Compound & Method & Remark & Refractive index at a wavelength of 1550 nm \\
\hline
amorphous Ge43Sb6Te23S28 (at.%) & r2SCAN with HSE06's shift & a learned potential made the glass & 3.951 \\
amorphous Ge16As5Te40Se39 (at.%) & r2SCAN with HSE06's shift & a learned potential made the glass & 3.292 \\
amorphous Ge25Sb21Se54 & r2SCAN with HSE06's shift & a learned potential made the glass & 3.394 \\
amorphous Ge28Sb10Se62 (at.%) & r2SCAN with HSE06's shift & a learned potential made the glass & 2.768 \\
amorphous Ge25Sb16Se59 & r2SCAN with HSE06's shift & a learned potential made the glass & 2.997 \\
amorphous Si20In13Te67 & r2SCAN with HSE06's shift & a learned potential made the glass & 3.195 \\
amorphous Sb47S53 (at.%) & r2SCAN with HSE06's shift & a learned potential made the glass & 3.083 \\
amorphous Ge29Sb20Se51 & r2SCAN with HSE06's shift & a learned potential made the glass & 3.569 \\
amorphous Sb55Te45 (at.%) & r2SCAN with HSE06's shift & a learned potential made the glass & 5.836 \\
amorphous Ge22Te62Se16 (at.%) & r2SCAN with HSE06's shift & a learned potential made the glass & 4.137 \\
amorphous Ge47Se37S16 (at.%) & r2SCAN with HSE06's shift & a learned potential made the glass & 3.193 \\
amorphous Ge11Te64S25 & r2SCAN with HSE06's shift & a learned potential made the glass & 3.908 \\
amorphous Ge18As28Se54 (at.%) & r2SCAN with HSE06's shift & a learned potential made the glass & 2.788 \\
amorphous As49Se51 & r2SCAN with HSE06's shift & a learned potential made the glass & 3.000 \\
amorphous Si38Te37Se25 (at.%) & r2SCAN with HSE06's shift & a learned potential made the glass & 2.568 \\